Calculated properties

Within r2SCAN, V15Pt in Pm-3m is found to have an E above hull of 0.0 meV/atom, a cohesion energy of 4.88 eV/atom, a density of states at the Fermi energy of 1.28 per eV per atom, a bare electronic specific heat coefficient γ of 48.3 mJ/(mol K²), a density of 7.45 g/cm3 and a formation energy per atom including spin-orbit coupling of -0.151 eV/atom. Sr₂Pd₄BiAs₃ in No. 115 was studied in r2SCAN, where its E above hull equals 66 meV/atom, its cohesion energy equals 3.84 eV/atom, its density of states at the Fermi energy equals 0.45 per eV per atom, its bare electronic specific heat coefficient γ equals 10.6 mJ/(mol K²), its density equals 8.08 g/cm3 and its formation energy per atom including spin-orbit coupling equals -0.741 eV/atom. Zr₄GeP in No. 124 was studied in r2SCAN, where its E above hull equals 16 meV/atom, its cohesion energy equals 5.99 eV/atom, its density of states at the Fermi energy equals 0.34 per eV per atom, its bare electronic specific heat coefficient γ equals 4.74 mJ/(mol K²) and its density equals 6.74 g/cm3. Within r2SCAN, Y4PdSeS2 in P2/m is found to have an E above hull of 46 meV/atom, a cohesion energy of 5.45 eV/atom, a density of states at the Fermi energy of 0.47 per eV per atom, a bare electronic specific heat coefficient γ of 8.88 mJ/(mol K²) and a density of 5.55 g/cm3. La₂Ni₈Sb in No. 38 was studied in r2SCAN, where its E above hull equals 125 meV/atom, its cohesion energy equals 4.61 eV/atom, its density of states at the Fermi energy equals 0.71 per eV per atom, its bare electronic specific heat coefficient γ equals 18.5 mJ/(mol K²), its density equals 8.31 g/cm3 and its formation energy per atom including spin-orbit coupling equals -0.283 eV/atom. Within r2SCAN, Ba₈IrPdAu₂ in No. 10 is found to have an E above hull of 0.0 meV/atom, a cohesion energy of 3.34 eV/atom, a density of states at the Fermi energy of 0.48 per eV per atom, a bare electronic specific heat coefficient γ of 13.4 mJ/(mol K²), a density of 5.40 g/cm3 and a formation energy per atom including spin-orbit coupling of -0.456 eV/atom. Within r2SCAN, Cm3Ta2N6 in I4/mmm is found to have an E above hull of 11 meV/atom, a cohesion energy of 6.59 eV/atom, a density of states at the Fermi energy of 0.10 per eV per atom, a bare electronic specific heat coefficient γ of 0.29 ×10⁻⁴ k_B/K per atom, a density of 12.54 g/cm3 and a M_tot of 0.00 μB per formula unit. Within r2SCAN, Co₆Al₅Ge in No. 65 is found to have an E above hull of 9 meV/atom, a cohesion energy of 4.64 eV/atom, a density of states at the Fermi energy of 0.23 per eV per atom, a bare electronic specific heat coefficient γ of 6.4 mJ/(mol K²) and a density of 6.79 g/cm3. SrScPt2Zn in I-4m2 was studied in r2SCAN, where its E above hull equals 33 meV/atom, its cohesion energy equals 4.69 eV/atom, its density of states at the Fermi energy equals 0.43 per eV per atom, its bare electronic specific heat coefficient γ equals 5.05 mJ/(mol K²), its density equals 9.22 g/cm3 and its formation energy per atom including spin-orbit coupling equals -0.936 eV/atom. Pd5AgAu6 in Cmmm was studied in r2SCAN, where its E above hull equals 8 meV/atom, its cohesion energy equals 3.77 eV/atom, its density of states at the Fermi energy equals 0.35 per eV per atom, its bare electronic specific heat coefficient γ equals 10.0 mJ/(mol K²), its density equals 15.44 g/cm3 and its formation energy per atom including spin-orbit coupling equals -0.117 eV/atom. FeRhPt₄ in No. 2 was studied in r2SCAN, where its E above hull equals 66 meV/atom, its cohesion energy equals 5.62 eV/atom, its density of states at the Fermi energy equals 0.81 per eV per atom, its bare electronic specific heat coefficient γ equals 11.52 mJ/(mol K²), its density equals 17.61 g/cm3 and its formation energy per atom including spin-orbit coupling equals -0.136 eV/atom. ScZrAu2Ga2 in P-6m2 was studied in r2SCAN, where its E above hull equals 35 meV/atom, its cohesion energy equals 4.43 eV/atom, its density of states at the Fermi energy equals 0.63 per eV per atom, its bare electronic specific heat coefficient γ equals 8.82 mJ/(mol K²), its density equals 10.09 g/cm3 and its formation energy per atom including spin-orbit coupling equals -0.753 eV/atom. Within r2SCAN, BaIrGa₃ in No. 74 is found to have an E above hull of 0.0 meV/atom, a cohesion energy of 4.13 eV/atom, a density of states at the Fermi energy of 0.27 per eV per atom, a bare electronic specific heat coefficient γ of 3.15 mJ/(mol K²), a density of 8.06 g/cm3 and a formation energy per atom including spin-orbit coupling of -0.589 eV/atom. Within r2SCAN, Mn₇C₃ in No. 62 is found to have an E above hull of 86 meV/atom, a cohesion energy of 4.54 eV/atom, a density of states at the Fermi energy of 0.51 per eV per atom, a bare electronic specific heat coefficient γ of 12.1 mJ/(mol K²) and a density of 6.83 g/cm3. In the lab, it shows a density of 7.356 g/cm³ (X-ray). Within r2SCAN, Ba₈PtAu₂ in No. 12 is found to have an E above hull of 25 meV/atom, a cohesion energy of 3.12 eV/atom, a density of states at the Fermi energy of 0.99 per eV per atom, a bare electronic specific heat coefficient γ of 25.5 mJ/(mol K²), a density of 5.22 g/cm3 and a formation energy per atom including spin-orbit coupling of -0.486 eV/atom. Sc8GeP3Se4 in R-3m was studied in r2SCAN, where its E above hull equals 6 meV/atom, its cohesion energy equals 5.27 eV/atom, its density of states at the Fermi energy equals 0.36 per eV per atom, its bare electronic specific heat coefficient γ equals 13.8 mJ/(mol K²) and its density equals 4.39 g/cm3. Within r2SCAN, CrPd₂Si₃ in No. 26 is found to have an E above hull of 90 meV/atom, a cohesion energy of 4.67 eV/atom, a density of states at the Fermi energy of 0.19 per eV per atom, a bare electronic specific heat coefficient γ of 2.70 mJ/(mol K²) and a density of 7.06 g/cm3. PuNi in No. 63 was studied in r2SCAN, where its E above hull equals 29 meV/atom, its cohesion energy equals 4.15 eV/atom, its bare electronic specific heat coefficient γ equals 7.34 mJ/(mol K²), its density equals 12.82 g/cm3 and its formation energy per atom including spin-orbit coupling equals -0.233 eV/atom. When it is measured, the density is 12.9 g/cm³ (TlI type, X-ray). Sc₃Rh₂PtGa₃ in No. 189 was studied in r2SCAN, where its E above hull equals 47 meV/atom, its cohesion energy equals 5.10 eV/atom, its density of states at the Fermi energy equals 0.64 per eV per atom, its bare electronic specific heat coefficient γ equals 13.68 mJ/(mol K²), its density equals 8.10 g/cm3 and its formation energy per atom including spin-orbit coupling equals -0.967 eV/atom. Within r2SCAN, Sr12MgAg6 in Im-3 is found to have an E above hull of 28 meV/atom, a cohesion energy of 2.30 eV/atom, a density of states at the Fermi energy of 0.76 per eV per atom, a bare electronic specific heat coefficient γ of 33.8 mJ/(mol K²) and a density of 3.87 g/cm3. La₅As₄O in No. 79 was studied in r²SCAN+rVV10, where its E above hull equals 85 meV/atom, its cohesion energy equals 5.63 eV/atom, its density of states at the Fermi energy equals 0.24 per eV per atom, its bare electronic specific heat coefficient γ equals 5.7 mJ/(mol K²) and its density equals 6.13 g/cm3. Within r2SCAN, Mg₂Co₃Zn in No. 166 is found to have an E above hull of 0.0 meV/atom, a cohesion energy of 3.22 eV/atom, a density of states at the Fermi energy of 0.53 per eV per atom, a bare electronic specific heat coefficient γ of 7.44 mJ/(mol K²) and a density of 5.82 g/cm3. Within r2SCAN, MgZr2Co2 in Immm is found to have an E above hull of 144 meV/atom, a cohesion energy of 4.62 eV/atom, a density of states at the Fermi energy of 0.57 per eV per atom, a bare electronic specific heat coefficient γ of 6.65 mJ/(mol K²) and a density of 6.36 g/cm3. Mg₃Pt₂Si₄ in No. 12 was studied in r2SCAN, where its E above hull equals 94 meV/atom, its cohesion energy equals 4.37 eV/atom, its density of states at the Fermi energy equals 0.27 per eV per atom, its bare electronic specific heat coefficient γ equals 5.76 mJ/(mol K²), its density equals 6.31 g/cm3 and its formation energy per atom including spin-orbit coupling equals -0.458 eV/atom.